## CuAlSiTe4 (I-4)
PBEsol results
conventional cell volume: 400.6 Å³
number of atoms in the cell: 14

## Hg11Tl (P6/mmm)
r2SCAN+rVV10 results
conventional cell volume: 301.0 Å³
number of atoms in the cell: 12

## ordered HgS0.8Se0.2 (R3m)
PET-OMAD-S (machine-learned potential) results
conventional cell volume (hexagonal axes, 30 atoms): 779.9 Å³
volume per atom: 26.00 Å³

## beta-quartz SiO2
PBEsol+D3(BJ) results
conventional cell volume: 122.8 Å³
number of formula units Z: 3

## Ag2SO3 (P21/c)
r2SCAN results
conventional cell volume (24 atoms): 349.7 Å³

## Co4Ga3Ge (Im-3m)
r2SCAN results
conventional cell volume (16 atoms): 187.4 Å³

## Cu2CdGeO4 (P-3m1)
MACE-MPA-0 (machine-learned potential) results
conventional cell volume (Z = 1): 108.2 Å³

## VFe4AlSn2 (R-3m)
PET-OMat-S (machine-learned potential) results
conventional cell volume (hexagonal axes, 24 atoms): 319.0 Å³

## BaPd2Si (Pmmn)
r2SCAN results
conventional cell volume (8 atoms): 183.1 Å³
volume per atom: 22.89 Å³

## Co2NiSi6 (Immm)
MACE-MPA-0 (machine-learned potential) results
conventional cell volume (18 atoms): 235.3 Å³

## MoGa2B (P-1)
r2SCAN results
conventional cell volume: 1166 Å³
number of formula units Z: 20

## HgSe6S2 (C2)
r2SCAN+rVV10 results
conventional cell volume (Z = 2): 455.2 Å³

## Na2CdSiSe4 (I-4)
PBEsol results
conventional cell volume: 436.9 Å³
number of atoms in the cell: 16
volume per atom: 27.31 Å³

## Al3Ta3N8 (Pm)
r2SCAN results
conventional cell volume: 185.8 Å³
number of formula units Z: 1
volume per atom: 13.27 Å³

## TaNi6Al (P4/mmm)
r2SCAN results
conventional cell volume (8 atoms): 91.66 Å³
volume per atom: 11.46 Å³

## Sr3Sc4O9 (R-3)
r2SCAN+rVV10 results
conventional cell volume (hexagonal axes, Z = 3): 651.5 Å³